Computed values

compound & space group & functional & result \\
\hline
BaCuSr & I4mm, no. 107 & HSE & volume 39.3 Å³ per atom \\
Br$_6$Cl$_3$Cs$_3$Sb$_2$ & P$\bar{3}$m1, no. 164 & r²SCAN+rVV10 & NN Sb–Br separation 2.66 Å; NN Sb–Cl separation 2.80 Å; NN Cs–Cl separation 3.78 Å \\
ordered CuIn$_{0.5}$Al$_{0.5}$Se$_2$ & I$\bar{4}$, no. 82 & the study of doping limits (r²SCAN, against HSE06's band edges) & E$_{CBM}$ − E$_{pin}$ for n-type doping 0.381 eV; Fermi-level limit for hole doping, measured upward from the top of the valence band -0.13 eV \\
Al$_2$La$_2$Y & Immm, no. 71 & r²SCAN & stiffness matrix element C$_{44}$ 10.3 GPa; stiffness matrix element C$_{55}$ 36.9 GPa; stiffness matrix element C$_{66}$ 38.4 GPa \\
C$_6$H$_8$N$_{10}$O$_{10}$ & P$\bar{1}$, no. 2 & HSE06+BSE & binding energy E$_b$ of the lowest-energy direct exciton 2.723 eV; E$_{opt}$ (first bright exciton) 2.509 eV \\
AsCuSeSn & R3m, no. 160 & GGA-PBEsol & bulk modulus B$_0$ 63 GPa \\
BrN$_3$Sr & P2$_1$/m, no. 11 & r²SCAN & frequency of the lowest Γ-point optical mode (negative values denote imaginary frequencies) 75.22 cm⁻¹; mean clamped-ion dielectric constant 3.227; mean long-wavelength refractive index 1.796 \\
Cs2K2Cd2Te3Se & C2 & r²SCAN & calculated bandgap energy 1.18 eV \\
BiPSe4 & C2/c & r²SCAN+rVV10 & energy separation between the two highest valence bands 0.02 eV \\
Cl$_4$F$_2$K$_2$Sn & C2/m, no. 12 & r²SCAN+rVV10 & NN Sn–F separation 1.99 Å; NN Sn–Cl separation 2.42 Å; NN K–F separation 2.75 Å \\
pyrite-type FeSe$_2$ & - & r²SCAN & mean on-site force constant Φ$_{ii}$ of Fe 228 N/m; mean on-site force constant Φ$_{ii}$ of Se 200 N/m \\
In2GaSe2S & P3m1 & rev-vdW-DF2 & volume 27.0 Å³ per atom \\